{"compound": "Cu4BN2Cl", "space_group": "P4/mmm", "method": "MACE-MPA-0 (machine-learned potential)", "unit cell volume [Å³]": 100.8, "number of atoms in the cell": 8, "volume per atom [Å³]": 12.60}
{"compound": "sodium triborate", "space_group": "P21/c", "method": "PET-OMat (a learned potential that was trained on PBE), at its own relaxed structure and not DFT's", "unit cell volume [Å³]": 1251, "number of formula units Z": 12, "volume per atom [Å³]": 11.58}
{"compound": "wurtzite zinc selenide", "method": "DFT (LDA)", "volume of the unit cell [Å³]": 86.71, "number of formula units Z": 2}
{"compound": "Ti15Pb16GeO48", "space_group": "I4/mmm", "method": "r2SCANh", "volume of the unit cell [Å³]": 1926, "number of atoms in the cell": 160, "volume per atom [Å³]": 12.04}
{"compound": "Co6ZrP4", "space_group": "P-6m2", "method": "DFT (r2SCAN)", "volume of the unit cell (Z = 1) [Å³]": 123.9}
{"compound": "Lu6P3TeSe2", "space_group": "C2/m", "method": "DFT (r2SCAN)", "volume of the conventional unit cell [Å³]": 538.5, "number of formula units Z": 2, "volume per atom [Å³]": 22.44}
{"compound": "GaInSbAs", "space_group": "Cm", "method": "DFT (r2SCAN)", "unit cell volume [Å³]": 690.5, "number of formula units Z": 6}
{"compound": "InGa4AsBi4", "space_group": "R3m", "method": "hybrid DFT (HSE06)", "cell volume (hexagonal axes, Z = 3) [Å³]": 941.4, "volume per atom [Å³]": 31.38}
{"compound": "Ir2Cr5Si", "space_group": "Pmm2", "method": "DFT-PBE", "conventional cell volume (Z = 1) [Å³]": 100.2}
{"compound": "LuKTe2", "space_group": "P63/mmc", "method": "DFT (LDA)", "volume of the unit cell [Å³]": 255.6, "number of atoms in the cell": 8}
{"compound": "calcium fluoride", "space_group": "I41/amd", "method": "DFT (r2SCAN)", "volume of the conventional unit cell [Å³]": 216.1, "number of formula units Z": 4}
{"compound": "Nb2Ti2HfC2N3", "space_group": "Imm2", "method": "DFT (r2SCAN)", "unit cell volume (Z = 2) [Å³]": 214.2}